We ran r²SCAN+rVV10 shifted to the HSE06 gap on Fr2Sb3 (space group Fmmm) and found that its computed onset–gap separation (E_onset − E_gap) is 0.16 eV, its absorption threshold for vertical transitions at α = 10 μm⁻¹ is 1.16 eV, its α_direct at λ = 589 nm is 2.1 per μm and its theoretical maximum power conversion efficiency of a 0.5 μm thick solar cell from direct absorption is 17.2 %.
We ran r²SCAN on Ti4Sb2AsP (space group P-3m1) and found that its average Bader charge of Ti is 1.39 e, its average Bader charge of Sb is -1.09 e, its average Bader charge of As is -1.60 e and its average Bader charge of P is -1.76 e.
When Ca4Ge5Si2 (space group P2/m) is calculated with r²SCAN, the density of states at the Fermi level is 0.37 per eV per atom.
We ran r²SCAN on MoFe2 Laves phase (space group P6_3/mmc) and found that its density is 8.81 g/cc, its energy above the convex hull of competing phases is 141 meV/atom, its energy of cohesion is 4.85 eV/atom and its Fermi-level density of states is 0.70 per eV per atom.
When Na2Mg(PO4)F (space group Pbcn) is calculated with r²SCAN, the energy above the hull (EAH) is 0.0 meV/atom, the energy of cohesion is 4.96 eV/atom and the density is 2.96 g/cc.
We ran r²SCAN+rVV10 on C7H16AgB11N4 (space group P-1) and found that its atomic volume is 10 A^3/atom.
We ran r²SCAN+rVV10 on a film of Fe(110) on YScO3(001) and found that its shortest interfacial contact distance is 2.04 Å and its interface dipole potential step ΔV is 2.56 eV.
We ran r²SCAN on Gd5Si3 on top of Si(111), with interfacial Pd and found that its interfacial energy σ is -0.43 J m⁻².
We ran r²SCAN on Sc5Sb2As (space group Pnma) and found that its total spin magnetization with SOC is 0.54 μB per formula unit.
We ran r²SCAN+rVV10 on the Pt-Ag-Cu compound PtAgCu6 (space group P4/mmm) and found that its computed band-gap energy is 0.0 eV.
When In4GaN5 (space group I4/m) is calculated with MACE-MPA-0 (machine-learned potential), the Hill-averaged shear modulus GH is 95.85 GPa, the polycrystalline Young's modulus (Hill) is 243.1 GPa, the elastic tensor component C11 is 285.2 GPa, the elastic tensor component C12 is 112.6 GPa, the elastic tensor component C13 is 125.4 GPa and the elastic tensor component C33 is 273.4 GPa.
We ran r²SCAN on sodium scandium tungsten oxide (NaScW2O8) (space group P2/c) and found that its minimum tungsten–oxygen bond distance d_min is 1.73 Å, its minimum scandium–oxygen bond distance d_min is 2.03 Å and its minimum sodium–oxygen bond distance d_min is 2.33 Å.
When the La-Ni-Zn compound LaNiZn2 (space group R3m) is calculated with r²SCAN, the average Bader charge of La is 1.32 e, the average Bader charge of Ni is -0.71 e and the average Bader charge of Zn is -0.31 e.
We ran r²SCAN with HSE06 band edges on a copper-on-sodium antisite in sodium copper hydride (Na2CuH3) (space group Cmce) (crystallographic site 8f, atomic coordinates (0, 0.05, 0.15)) and found that its (+/0) CTL above the VBM is 0.36 eV, its (+/0) CTL below the CBM is 3.29 eV, its (0/2-) CTL above the VBM is 3.04 eV and its (0/2-) CTL below the CBM is 0.61 eV.
When the (11-2) face of strontium tungsten oxide (Sr2WO5) (space group C2/c) (top layer O, then 2 O, 2 O and 2 Sr) is calculated with r²SCAN, the offset of occupied surface levels above the VB edge is 0.19 eV and the tensile surface stress τ averaged over in-plane directions is 1.8 N/m.
When magnesium zinc oxide (MgZn2O3) (space group P-3m1) is calculated with r²SCAN+D3(BJ)-ATM, the atomic volume is 10 A^3/atom.